Simulation summary

According to r²SCAN, Cu5Mn4F18 [C2] has a volume of the conventional unit cell (Z = 2) of 640.4 Å³.